Computed values

r2SCAN meta-GGA gives AgScSe2 (P3m1) an enthalpy of formation of -1.27 eV/atom.

r2SCAN+rVV10 predicts that CaF2(111) with a Ti3Al(0001) overlayer has a shortest interatomic distance across the interface of 2.09 angstrom and an interface dipole Δ of 1.69 eV.

Boltzmann equation in the hybrid HSE06 predicts that Ca2NiWO6 (P21/c) (temperature: 300) has an average phonon linewidth-to-frequency ratio at 300 K from the Boltzmann transport equation with HSE06 of 2.27 % and a coherence fraction κ_C/κ_L at 300 K (HSE06, BTE) of 10.45 %.

r2SCAN meta-GGA predicts that CaFe3Si2 (P6_3/mmc) has a μ_Ca of -0.05 μ_B and a μ_Si of -0.06 μ_B.

r2SCAN+rVV10 predicts that Fm-3m HfC(100) on Pm-3n W(100) has a work of separation W_sep of 3.46 J/m², a shortest interatomic distance across the interface of 2.18 angstrom and a contact potential of -1.17 eV.

r2SCAN meta-GGA gives Ca4Ir2Zn3 (C2/m) an interband ε_2 at 0.5 eV of 55, an interband ε_2 at 0.75 eV of 45, an interband ε_2 at 1 eV of 32, an interband ε_2 at 1.25 eV of 21, an interband ε_2 at 1.5 eV of 19 and an interband ε_2 at 2 eV of 12.

HSE06 hybrid DFT predicts that Pu4As3P (Pm-3m) (+0.5% biaxial strain in the (001) plane) (remark: doubtful: the cells may be in different spin or electronic states, so their differences needn't come from the stated change) has a density of states within about 0.2 eV of the Fermi energy of 0.614 states/eV per atom, a near-E_F spin polarization of 92.52 % and a largest atomic spin magnetic moment of 4.704 μ_B.

r2SCAN meta-GGA gives Tl2Ti2O5 (C2/m) an enthalpy of formation of -2.46 eV/atom.

r2SCAN meta-GGA gives ScW6Mo5 (Immm) a mean net atomic charge of Sc from Bader analysis of 1.34 e, a mean net atomic charge of W from Bader analysis of -0.23 e and a mean net atomic charge of Mo from Bader analysis of 0.01 e.

r2SCAN+rVV10 predicts that the TaS2/α-In2Se3 monolayer (octahedral In down) contact has an energy per unit area to separate the interface into unrelaxed slabs of 0.252 J/m², a vertical distance between the monolayer and the surface of 3.332 angstrom, a contact work function of 6.134 eV and a sheet-induced vacuum level shift of -1.464 eV.

DFT (PBEsol) predicts that Cr3GaC2 (P6_3/mmc) (+0.5% uniaxial strain along [11-20]) has a cell volume per atom of 10.1 A^3/atom.

HSE06 with r2SCAN's spin-orbit shift predicts that a bilayer with GeH on top of HfSSe (remark: unreliable, as it has next to no gap) has a computed energy gap of the bottom layer of 1.41 eV and a computed energy gap of the top layer of 1.95 eV.

r2SCAN meta-GGA predicts that RaMg3Pb2 (C2/m) has a plasma frequency ω_p of 1.91 eV, an RMS Fermi velocity of 4.14 ×10⁵ m/s, a ρ_0 × λ of 63.0 ×10⁻¹⁶ Ω m², a min. plasma freq. of 1.53 eV, a largest intraband plasma frequency of 2.39 eV and an electrical resistivity times electron mean free path (ρ·λ) for transport along the best axis of 49.6 ×10⁻¹⁶ Ω m².

r2SCAN+U+rVV10 predicts that CrTa2F12 (P-1) has a stiffness matrix element C24 of 5.8 GPa, a stiffness matrix element C25 of 0.2 GPa, a stiffness matrix element C26 of 6.6 GPa, a stiffness matrix element C34 of 1.1 GPa, a stiffness matrix element C35 of 0.4 GPa and a stiffness matrix element C36 of -2.9 GPa.

r2SCAN meta-GGA gives Y3Ge2 (P4/mbm) a magnetic Curie temperature of 50 K, a magnetic transition temperature from mean-field theory (MFT) of 65 K, a Curie-Weiss temperature θ_CW of 63 K and an energy span of the magnon dispersion of 245 meV.

r2SCAN+U shifted to the HSE06 gap predicts that BiMnVO5 (P-1) has a refractive index in the long-wavelength limit of 2.18, an ion-clamped dielectric constant of 4.77, a refractive index at a wavelength of 589 nm of 2.28, a Δn (long-wavelength limit) of 0.068, a 589 nm birefringence of 0.074 and an Abbe's number of 15.

r2SCAN+rVV10 gives Fdd2 Au2O3(110) on Fd-3m Ge(110), fit 2 a shortest interatomic distance across the interface of 1.78 angstrom.

DFT-LDA gives Zr2BiSb (R3m) (-2.25% uniaxial strain along [0001]) a computed band gap E_g of 0.00 eV.

r2SCAN meta-GGA gives ordered ZnGe0.5Si0.5N2 (I-42m) a mass-specific isochoric heat capacity at 298 K of 0.463 J/(g K).

HSE06 hybrid DFT predicts that the (11-20) BaNiF6 surface (R-3m) (terminated by 2 F over BaNiF2, from the bulk band edges) has a CBM depth below vacuum of 6.57 eV.

r2SCAN meta-GGA predicts that YMg5Pd6 (P2/m) has a mean Bader basin volume V_Bader of Y of 13.9 Å^3, a mean Bader basin volume V_Bader of Mg of 5.7 Å^3 and a mean Bader basin volume V_Bader of Pd of 26.5 Å^3.

r2SCAN meta-GGA gives La2MgPt3Zn4 (P-4m2) an energy width ΔE of the hyperbolic window of 0.00 eV and an average interband ε₂ between 800 and 2500 nm of 44.

r2SCAN meta-GGA gives CrAl2 (P6/mmm) a cell volume per atom of 13.5 A^3/atom.

r2SCAN meta-GGA gives Ti3WCo2 (P4/mmm) an enthalpy of formation of -0.23 eV/atom.